Simulation summary

Boltzmann transport at a constant relaxation time (r²SCAN's bands fitted to HSE06's, with spin-orbit coupling) predicts that rhombohedral KSbTe2 (R-3m) (temperature: 600, bands: hse06, doping: 21) has a p-type PF_max (600 K, τ = 10 fs) of 68.4 μW/(cm K²), a (S²σ)_max for hole doping along the highest-PF axis (CRTA, τ = 10 fs, T = 600 K) of 99.7 μW/(cm K²) and a peak σS² along the most favourable axis relative to σS² along the least favourable axis at equal p-type doping (600 K) of 17.3.